Calculated properties

HoWSiB<sub>2</sub> (P2<sub>1</sub>/m)
functional: r2SCAN
remark: 4f moments left out
total magnetic moment per formula unit: 0.00 μB

Ag2MgSiTe4 (I-4)
functional: r2SCAN+rVV10
magnetic moment: 0.00 μB/formula unit

YCr2Si2 (I4/mmm)
functional: AM05
magnetic moment: 0.00 μB per formula unit

Y<sub>3</sub>MnAl<sub>3</sub>Si<sub>2</sub> (P-62m)
functional: PBEsol
remark: other calculations of this phase find no net moment
magnetic moment per formula unit: 1.90 μB

V<sub>4</sub>Fe<sub>3</sub>CoPt<sub>2</sub>Ni<sub>6</sub> (C2)
functional: r2SCAN
remark: another spin order may be lower
total spin moment: 13.88 μB per formula unit

Cs<sub>2</sub>NiPdCl<sub>6</sub> (Fm-3m)
functional: r2SCAN+U
magnetic moment: 0.00 μB per formula unit

RbFeRhF<sub>6</sub> (Imma)
functional: r2SCAN
total spin moment per formula unit: 0.00 μB

Cd<sub>3</sub>BeS<sub>4</sub> (I-42m)
functional: r2SCAN
net moment per formula unit: 0.00 μB

LiPaNpO<sub>6</sub> (P-31c)
functional: r2SCAN
net moment per formula unit: 0.00 μB

ZrVN<sub>2</sub> (P4/mmm)
functional: LDA
remark: another spin order may be lower
total spin moment: 0.69 μB per formula unit

Y<sub>9</sub>CN<sub>5</sub>F<sub>6</sub> (Cm)
functional: r2SCAN
net magnetisation per formula unit: 0.00 μB

SrNpO3 (Imma)
functional: r2SCAN
net magnetisation per formula unit: 0.00 μB

AcFe<sub>2</sub>P<sub>2</sub> (I4/mmm)
functional: r2SCAN+rVV10
magnetic moment: 0.00 μB/formula unit

Ca3Ti2Ta2N8 (C2/m)
functional: r2SCAN
magnetic moment per formula unit: 0.00 μB

Ti2SnC MAX phase (P63/mmc)
functional: r2SCAN
net moment per formula unit: 0.00 μB

Y2Mg3As2N2 (R-3m)
functional: r2SCAN+rVV10
net magnetisation per formula unit: 0.00 μB